First-principles data

Within r2SCAN, MnLiAs (space group No. 129) is found to have an average vibrational frequency of the lithium atoms of 302 1/cm, an average vibrational frequency of the manganese atoms of 168 1/cm and an average vibrational frequency of the arsenic atoms of 155 1/cm.

Within r2SCAN, CuLa2P2O (space group No. 12) is found to have an average vibrational frequency of the lanthanum atoms of 124 1/cm, an average vibrational frequency of the copper atoms of 144 1/cm, an average vibrational frequency of the phosphorus atoms of 247 1/cm and an average vibrational frequency of the oxygen atoms of 340 1/cm.

AlCrGeO6 (space group P42nm) was studied in r2SCAN+U, where its ⟨ωph⟩ equals 444 1/cm, its ΘD from the first moment of the phonon DOS equals 851 K, its widest gap in the phonon density of states equals 9 1/cm, its zero-point vibrational energy equals 82.5 meV atom⁻¹ and its specific heat at constant volume at 298 K equals 0.621 J g⁻¹ K⁻¹.

MgZrPd2Sb2 (space group I-42d) was studied in r2SCAN, where its average vibrational frequency of the magnesium atoms equals 206 1/cm, its average vibrational frequency of the zirconium atoms equals 171 1/cm, its average vibrational frequency of the palladium atoms equals 137 1/cm and its average vibrational frequency of the antimony atoms equals 136 1/cm.

InPO4 (space group Pnma) was studied in r2SCAN, where its average vibrational frequency of the indium atoms equals 163 1/cm, its average vibrational frequency of the phosphorus atoms equals 645 1/cm and its average vibrational frequency of the oxygen atoms equals 516 1/cm.

Within r2SCAN, α-CaSiN2 is found to have an average vibrational frequency of the calcium atoms of 210 1/cm, an average vibrational frequency of the silicon atoms of 525 1/cm and an average vibrational frequency of the nitrogen atoms of 570 1/cm.

Within r2SCAN, Cu3CaBa4O9 (space group No. 223) is found to have a ⟨ωph⟩ of 254 1/cm, a ΘD from the first moment of the phonon DOS of 488 K, a widest gap in the phonon density of states of 236 1/cm, a zero-point vibrational energy of 47.3 meV atom⁻¹ and a specific heat at constant volume at 298 K of 0.395 J g⁻¹ K⁻¹.

Within r2SCAN, CuGeAsSe (space group No. 160) is found to have an average vibrational frequency of the copper atoms of 137 1/cm, an average vibrational frequency of the germanium atoms of 179 1/cm, an average vibrational frequency of the arsenic atoms of 171 1/cm and an average vibrational frequency of the selenium atoms of 165 1/cm.

Within r2SCAN+rVV10, SnCsSe2S (space group No. 2) is found to have an average vibrational frequency of the cesium atoms of 55 1/cm, an average vibrational frequency of the tin atoms of 140 1/cm, an average vibrational frequency of the selenium atoms of 129 1/cm and an average vibrational frequency of the sulfur atoms of 220 1/cm.

Within r2SCAN+rVV10, C6H6CuN5 (space group No. 59) is found to have an average vibrational frequency of the copper atoms of 131 1/cm, an average vibrational frequency of the carbon atoms of 768 1/cm, an average vibrational frequency of the nitrogen atoms of 568 1/cm and an average vibrational frequency of the hydrogen atoms of 1593 1/cm.

Within r2SCAN+U+rVV10, CdI2-type CoBr2 is found to have an average vibrational frequency of the cobalt atoms of 150 1/cm and an average vibrational frequency of the bromine atoms of 121 1/cm.

Mg2TeSe (space group No. 8) was studied in r2SCAN+rVV10, where its average vibrational frequency of the magnesium atoms equals 238 1/cm, its average vibrational frequency of the tellurium atoms equals 95 1/cm and its average vibrational frequency of the selenium atoms equals 131 1/cm.

Within r2SCAN, C54 TiSi2 (space group No. 70) is found to have an average vibrational frequency of the titanium atoms of 282 1/cm and an average vibrational frequency of the silicon atoms of 280 1/cm.

Within r2SCAN, Fe2Co3Ge (space group P-3m1) is found to have an average vibrational frequency of the iron atoms of 230 1/cm, an average vibrational frequency of the cobalt atoms of 220 1/cm and an average vibrational frequency of the germanium atoms of 191 1/cm.

Pt2YSi2 (space group No. 129) was studied in r2SCAN, where its average vibrational frequency of the yttrium atoms equals 130 1/cm, its average vibrational frequency of the platinum atoms equals 104 1/cm and its average vibrational frequency of the silicon atoms equals 309 1/cm.

Within r2SCAN, ZrTeO5 (space group No. 15) is found to have an average vibrational frequency of the zirconium atoms of 225 1/cm, an average vibrational frequency of the tellurium atoms of 274 1/cm and an average vibrational frequency of the oxygen atoms of 456 1/cm.